DFT results

PET-OMat-S (machine-learned potential) run on rhombohedral CaHfN₂ [R3̄m] finished: volume per atom = 16.2 Å^3/atom
DFT-PBEsol run on orthorhombic ordered Ga₀.₇₅Al₀.₂₅P₀.₅As₀.₅ [Fmm2], +1.5% biaxial strain in the (100) plane finished: volume per atom = 21.9 Å^3/atom